First-principles data

Crystal  Space group  Case  Functional  Remark  Electronic heat capacity coefficient γ [mJ/(mol K²)]
RhSn2  I4/mcm, No. 140  biaxially strained by +2% in the (001) plane, cell otherwise fixed  PBEsol+DMFT  -  2.904
Mn2B3  P63/mmc, No. 194  -  PBEsol+DMFT  -  8.660
B2 CoGa  Pm-3m  -  PBEsol+DMFT  -  3.718
SmRuGe  P4/nmm, No. 129  -  PBEsol+DMFT  -  5.334
GeTiS2Se2  P3m1, No. 156  -  PBEsol+DMFT  -  1.398
ZrV2O  Cmmm  -  PBEsol+DMFT  -  16.832
Hf3Pd2In3  P-62m, No. 189  -  PBEsol+DMFT  -  13.056
YVO3  Pm-3m, No. 221  -  PBEsol+DMFT  -  19.925
BeFe2Si  Fm-3m, No. 225  -  PBEsol+DMFT  -  15.392
NbW4  I4/mmm, No. 139  -  PBEsol+DMFT  -  3.735
CoPt2Ni  Pmm2, No. 25  (110) surface plane, 4.3 Å slab  PBEsol+DMFT  -  108.28
Sr2CuO3  Immm, No. 71  -  PBEsol+DMFT  doubtful: the run may have ended in a false, metastable or unconverged electronic or spin state  2.730
Ti4MoBi  C2/m  (100) surface, 14.3 Å film  PBEsol+DMFT  -  19.950
CoCu5  P4/mmm, No. 123  under uniaxial strain of +2.25% in the [001] direction, other dimensions fixed  PBEsol+DMFT  -  39.816
IrRh2Co4  C2/m, No. 12  (100) surface plane, 4.2 Å slab  PBEsol+DMFT  -  149.87
CuS  P63mc, No. 186  -  PBEsol+DMFT  -  3.406